At the HSEsol level, Hg1 Mo1 O4 (space group I41/a) shows a total spin moment of 0.00 μB/formula unit.

According to vdW-DF3-opt2, Br6 Li2 Sn1 (space group R-3) has a total spin moment of 0.00 μB per formula unit.

According to v2-sregTM, Co1 Pd1 Pt4 (space group P4/mmm) has a total spin moment of 3.32 μB/formula unit.

According to PBEsol, Co1 Fe1 Sc4 (space group P4/mmm) has a total spin moment of 0.63 μB per formula unit.

At the r2SCAN+U+rVV10 level, Na2Fe3O6 (space group C2/m) (remark: the magnetic order is undecided) shows a magnetic moment per formula unit of 4.00 μB.

At the v2-sregTM level, FeRu4In5 (space group P4/mmm) (remark: another spin order may be lower) shows a net magnetic moment of 2.31 μB/formula unit.

According to r2SCAN, Al2 C5 Ti2 W4 (space group P-6m2) has a total spin moment per formula unit of 0.00 μB.

At the r2SCAN level, Mo3 N4 Ta3 (space group P4mm) shows a total magnetic moment of 0.00 μB/formula unit.

At the r2SCAN level, Li3C12Te (space group P-3m1) shows a total magnetic moment of 0.00 μB/formula unit.

At the LDA level, Al1 Ba3 F5 Sn1 (space group R3m) shows a total magnetic moment of 0.00 μB per formula unit.

According to r2SCAN, C3 Ho2 Mo2 (space group C2/m) (remark: 4f moments left out) has a total magnetic moment of 0.00 μB per formula unit.

According to PBEsol, Nb1 Re1 S8 W2 (space group P3m1) has a total spin moment of 0.33 μB/formula unit.

According to r2SCAN+rVV10, K2 Pd1 Se2 (space group Immm) has a total magnetic moment of 0.00 μB per formula unit.

According to PBE, β-Si3N4 has a net moment per formula unit of 0.00 μB.

At the vdW-DF3-opt2 level, Pt5 Se3 Te1 (space group P3m1) shows a net magnetic moment of 0.00 μB/formula unit.

At the r2SCAN level, Ca1 Nb6 O18 Y6 (space group R-3) shows a magnetic moment of 0.00 μB/formula unit.

According to r2SCAN, Na1 S2 Ta1 (space group P-6m2) has a magnetic moment of 0.00 μB per formula unit.

At the r2SCAN level, As7 Hf3 Ni1 (space group Pnma) shows a total magnetic moment of 0.00 μB per formula unit.

At the HISS level, Ni1 O4 Se1 (space group Cmcm) (remark: not the ground state) shows a net magnetic moment of 2.00 μB/formula unit.

According to r2SCAN, Ge1 Li2 O4 Zn1 (space group Pmn21) has a total spin moment of 0.00 μB/formula unit.

At the r2SCAN+U level, W3TeO12 (space group P1) shows a total spin moment of 0.00 μB per formula unit.

According to PBEsol, Be2 Co2 Th1 (space group I4/mmm) has a magnetic moment per formula unit of 0.00 μB.

At the r2SCAN+rVV10 level, Br5 Mg1 Mn1 (space group P1) shows a net magnetic moment of 0.00 μB/formula unit.

At the r2SCAN level, Al2 Mo1 Si2 Tc1 (space group P4mm) shows a net magnetic moment of 0.00 μB per formula unit.